Calculated properties

| Crystal | Functional | Remark | Result |
|---|---|---|---|
| InxGa1−xAs (x = 0.875)/In0.5Al0.3125Ga0.1875As0.6875Sb0.3125 (substrate: InP(001)) | HSE06 + SOC | - | electron barrier from the first layer into the second 0.601 eV; hole barrier from the first layer into the second -0.178 eV; calculated first layer's gap 0.369 eV; calculated second layer's gap 0.793 eV |
| In0.6875Ga0.3125As/In0.6875Al0.3125As on GaSb(001) | HSE06 + SOC | - | electron barrier from the first layer into the second 0.386 eV; hole barrier from the first layer into the second 0.155 eV; calculated first layer's gap 0.163 eV; calculated second layer's gap 0.704 eV |
| InP/In0.5625Al0.4375As0.25P0.75 on InP(110) | HSE06 + SOC | - | electron barrier from the first layer into the second 0.320 eV; hole barrier from the first layer into the second -0.004 eV; calculated first layer's gap 1.384 eV; calculated second layer's gap 1.700 eV |
| GaAs1−xSbx (x = 0.1875)/InxGa1−xP (x = 0.5) (substrate: GaAs(001)) | HSE06 + SOC | - | electron barrier from the first layer into the second 0.187 eV; hole barrier from the first layer into the second 0.763 eV; calculated first layer's gap 0.989 eV; calculated second layer's gap 1.940 eV |
| InxGa1−xAs (x = 0.5)/InxGa1−xP (x = 0.5) (substrate: In0.25Al0.75As(001)) | HSE06 + SOC | - | electron barrier from the first layer into the second 0.513 eV; hole barrier from the first layer into the second 0.439 eV; calculated first layer's gap 0.727 eV; calculated second layer's gap 1.68 eV |
| InxAl1−xSb (x = 0.125)/InAs (substrate: InAs(001)) | HSE06 + SOC | - | electron barrier from the first layer into the second -1.355 eV; hole barrier from the first layer into the second 0.340 eV; calculated first layer's gap 1.315 eV; calculated second layer's gap 0.300 eV |
| Si/Si1−xGex (x = 0.125) (substrate: Si0.75Ge0.25(001)) | HSE06 + SOC | - | electron barrier from the first layer into the second 0.0988 eV; hole barrier from the first layer into the second -0.0629 eV; calculated first layer's gap 0.961 eV; calculated second layer's gap 0.997 eV |
| PbSnxTi1−xO3 (x = 0.25)/KTaO3 (substrate: GdScO3(001)) | a dielectric-dependent hybrid + SOC | this method failed a lab check: barrier for electrons | electron barrier from the first layer into the second 0.180 eV |
| BaZrO3/BaxPb1−xHfO3 (x = 0.5) (substrate: SrZr0.5Hf0.5O3(001)) | a dielectric-dependent hybrid + SOC | this method failed a lab check: barrier for electrons | electron barrier from the first layer into the second -0.075 eV |
| PbHfxSn1−xO3 (x = 0.25)/BaTixGe1−xO3 (x = 0.25) (substrate: GdScO3(001)) | a dielectric-dependent hybrid + SOC | this method failed a lab check: barrier for electrons | electron barrier from the first layer into the second -0.656 eV |
| AlP1−xSbx (x = 0.0625)/GaAs1−xPx (x = 0.75) (substrate: GaAs0.25P0.75(001)) | HSE06 + SOC | - | electron barrier from the first layer into the second 0.616 eV; hole barrier from the first layer into the second -0.385 eV; calculated first layer's gap 1.859 eV; calculated second layer's gap 2.089 eV |
| ZnxCd1−xSe (x = 0.875)/ZnS1−xTex (x = 0.4375) (substrate: ZnSe(001)) | HSE06 + SOC | - | electron barrier from the first layer into the second 0.474 eV; hole barrier from the first layer into the second -0.415 eV; calculated first layer's gap 2.139 eV; calculated second layer's gap 2.198 eV |